Computed values

Calculations on a phosphorus-on-sulfur substitution (P_S) in tetragonal ZnBeS2 (I-42d) with the study of a defect (r2SCAN, along one configuration coordinate) yield an acceptor-related photoluminescence bandwidth (room temperature) of 0.39 eV and a HR factor of the defect of 8.9.